Computed values

compound; symmetry; case; theory; remark; result
ordered ScI1.5Cl0.5; C2/m; -; r2SCAN+rVV10; -; "nearest neighbours (Sc–Cl) 2.57 Å; nearest neighbours (Sc–I) 2.90 Å"
Sr3MgPt8; R3m; -; r2SCAN meta-GGA; -; "plasma frequency 3.99 eV; rms Fermi velocity 4.68 ×10⁵ m/s; resistivity times mean free path 15.6 ×10⁻¹⁶ Ω m²; lowest plasma frequency 3.96 eV; highest plasma frequency 4.00 eV; resistivity times mean free path along best axis 15.3 ×10⁻¹⁶ Ω m²"
amorphous Sn70Ge30 oxide; -; -; r2SCAN+rVV10; "a learned potential made the glass; this method failed its lab check; its conductivities tend to be low"; Allen-Feldman thermal conductivity (600 K) 0.809 W/(m K)
In2N4ScY; C2/m; -; PET-OMat-S (machine-learned potential); -; lowest optical phonon at the zone centre (negative if imaginary) 113.0 cm⁻¹
CuPSe; Pnma; hole carriers; r2SCAN+SOC; The undoped crystal's own electrons and holes change the coefficient by 10 μV/K or more up to 10²¹ per cm³ at 300 K, up to 10²¹ at 600 K and up to 10²¹ at 900 K, and the second set's often at heavier doping and lower temperature too. Those values, of which some even have their sign reversed, hang on the overlap, and on giving electrons and holes the same relaxation time. r2SCAN can close a real gap; "Seebeck coefficient at 300 K (doping 1e+18 per cm³) -19 μV/K; Seebeck coefficient at 300 K (doping 1e+19 per cm³) -19 μV/K; Seebeck coefficient at 300 K (doping 1e+20 per cm³) -16 μV/K; Seebeck coefficient at 300 K (doping 1e+21 per cm³) 23 μV/K"
Al2GeN4Zn; I-42m; -; PBEsol, with HSE06's band energies; -; "momentum relaxation time of holes 35 fs; hole mobility along c, where the crystal is tetragonal, trigonal or hexagonal 46 cm²/(V s); hole mobility from full matrix elements, along the best axis 56 cm²/(V s); size of the Seebeck coefficient with 10¹⁸ holes per cm³, by that model 590 μV/K; holes' density-of-states mass on HSE06's bands 3.06 mₑ; electron mobility in the basal plane, where the crystal is tetragonal, trigonal or hexagonal 980 cm²/(V s)"
CuS4ScTi; Imma; -; r2SCAN meta-GGA; -; "wavelength (dip in reflectance) 420 nm; reflectance (dip in reflectance) 24 %"
YPdGa; Pnma; (001) surface, ending in Y over Pd; r2SCAN meta-GGA; -; outer atoms move out from slab middle (Y) -0.26 Å
Br2ClInSr; P2_1/m; ε_biax = -2.4% in the (001) plane; DFT (PBEsol); -; "lowest optical phonon at the zone centre (negative if imaginary) 25.05 cm⁻¹; mean electronic relative permittivity 4.190; long-wavelength refractive index (mean over directions) 2.047"
RbS3Sn; P-1; -; r2SCAN+rVV10; -; "computed least direct gap 2.07 eV; computed band gap with spin-orbit coupling 1.81 eV"
CmBr4; P-1; -; r2SCAN+rVV10 shifted to the HSE06 gap; -; "refractive index at 589 nm (at 18° from b) 1.98; refractive index at 589 nm (at 25° from c) 1.99; refractive index at 589 nm (at 29° from a) 2.88"
C6H10S2; P2_1/c; ε_biax = -0.75% in the (001) plane; r2SCAN+D3(BJ); -; volume 10 Å³ per atom
CoFe3; P4/mmm; (110)-oriented surface, 2 Fe termination above FeCo; r2SCAN meta-GGA; -; work function 3.7 eV
GeAsTe; Pnna; at 600 K; r2SCAN+rVV10; -; "median speed (heat carriers along the worst direction) 0.83 km/s; median lifetime (heat carriers along the worst direction) 19 ps"
NiPt5; C2/m; -; r2SCAN meta-GGA; -; "mean Bader charge (Ni) 0.58 e; mean Bader charge (Pt) -0.12 e"
Pd2PtCu5; I4/mmm; -; r2SCAN meta-GGA; -; "permittivity at 633 nm (ε1) -13; permittivity at 633 nm (ε2) 19"
Al5InPSb5; P3m1; -; DFT (PBEsol); -; bulk modulus 54 GPa
In2SeSn; I-42d; -; PET-OMat-S+D3(BJ) (machine-learned potential); -; bulk modulus 39 GPa
Na3NiO9Os2; P-3m1; -; r2SCAN+U; -; magnetic moment 0.0 μB per atom
SrAg9Bi2; R-3m; -; r2SCAN meta-GGA; -; "plasma frequency 4.11 eV; rms Fermi velocity 5.73 ×10⁵ m/s; resistivity times mean free path 17.9 ×10⁻¹⁶ Ω m²; lowest plasma frequency 3.63 eV; highest plasma frequency 4.32 eV; resistivity times mean free path along best axis 16.4 ×10⁻¹⁶ Ω m²"
MgTe; F-43m; -; HSE06 hybrid DFT; -; magnetic moment 0.0 μB per atom
Hf2Pt3Se5Te5; P1; neutral lithium interstitial, supercell size: 30 atoms; HSE06+D3(BJ); -; density of states within about 0.4 eV of the Fermi level 0.261 states/eV per atom
NiSb on InGaAs2(001); -; -; r2SCAN meta-GGA; -; interface energy 0.82 J/m²
IrRu5W2; I4/mmm; -; r2SCAN meta-GGA; -; "nearest neighbours (Ru–Ir) 2.71 Å; nearest neighbours (Ru–Ru) 2.71 Å; nearest neighbours (W–Ru) 2.71 Å"
AgAlSe4Zn2; Pm; -; DFT (PBEsol); -; mean distance from the Al site to its 4 nearest neighbours 2.436 Å
Ca6MgAl; I4/mmm; (103) surface, ending in half a plane of Mg over Ca; r2SCAN meta-GGA; -; work function 2.8 eV
ordered Sr1.5Ca0.5AgSb; P-4m2; -; HSE06 hybrid DFT; -; computed band gap 0.2 eV
Ag5AuF6; C2/m; electrons; r2SCAN+SOC; The undoped crystal's own electrons and holes change the coefficient by 10 μV/K or more up to 10¹⁸ per cm³ at 600 K and up to 10¹⁹ at 900 K, and the second set's often at heavier doping and lower temperature too. Those values hang on the gap, and on giving electrons and holes the same relaxation time. r2SCAN usually makes a gap too narrow. HSE06 gives these bands a gap of 1.76 eV; "Seebeck coefficient at 900 K (doping 1e+18 per cm³) -275 μV/K; Seebeck coefficient at 900 K (doping 1e+19 per cm³) -376 μV/K; Seebeck coefficient at 900 K (doping 1e+20 per cm³) -272 μV/K; Seebeck coefficient at 900 K (doping 1e+21 per cm³) -96 μV/K"
CoGe2PtSi2; R-3m; -; DFT (PBEsol); -; "lowest optical phonon at the zone centre (negative if imaginary) 74.38 cm⁻¹; resistivity from phonons at 300 K (in the basal plane) 16.13 μΩ cm; resistivity from phonons at 300 K (along c) 22.86 μΩ cm; electron-phonon coupling constant λ 0.365; electrons' mean free path at 300 K 9.991 nm"
DyPd2Si2; I4/mmm; -; r2SCAN meta-GGA; -; "plasma frequency 5.63 eV; rms Fermi velocity 7.06 ×10⁵ m/s; resistivity times mean free path 11.2 ×10⁻¹⁶ Ω m²; lowest plasma frequency 4.80 eV; highest plasma frequency 7.00 eV; resistivity times mean free path along best axis 7.62 ×10⁻¹⁶ Ω m²"
YMgSn; I4/mmm; -; r2SCAN meta-GGA; -; formation energy -0.7 eV per atom
C11H8AuCl2N; Cc; -; r2SCAN meta-GGA; -; r2SCAN gap without the coupling 2.69 eV